DFT results

Crystal, Theory, Shortest nearest-neighbour distance across the interface [Å], Interface dipole Δ [eV]
cubic FeNi3(110)/orthorhombic LaYO3(001) junction, r2SCAN+rVV10, 1.94, 1.79